Simulation summary

Calculations on a Se vacancy (VSe) in YSc3Se6 (yttrium scandium selenide) [P2_1/m, no. 11] (Wyck. 2e, frac. coords [0.45, 0.25, 0.11]) with r²SCAN with HSE06 band edges (remark: further charges may be stable) yield a (2+/+) charge transition level above the VBM of 1.06 eV, a (2+/+) charge transition level below the CBM of 0.11 eV, a (+/0) charge transition level above the VBM of 1.14 eV and a (+/0) charge transition level below the CBM of 0.03 eV.

Calculations on Ca2CoIrO6 [P-1] with r²SCAN+U yield an electron density-of-states effective mass of 2.2 mₑ, a CB effective density of states at 300 K of 8e+19 per cm³, an energy difference from the first conduction band to the next with the same spin of 0.05 eV, a mh* of 4.0 mₑ, a hole density-of-states effective mass of 5.7 mₑ and a 300 K effective density of valence-band states NV of 3.4e+20 per cm³.

Calculations on intermetallic Au3Sn [Fm-3m, no. 225] with r²SCAN (remark: doubtful) yield an average vF of 11.91 10⁵ m/s.

Calculations on MgFeAlCr3O8 [P1, no. 1] with r²SCAN+U yield an effective mass of electrons at an angle of 5° to [1−11] of 1.4 mₑ, an effective mass of electrons at an angle of 5° to [11−1] of 1.9 mₑ and an effective mass of electrons at an angle of 18° to [1−1−1] of 5.5 mₑ.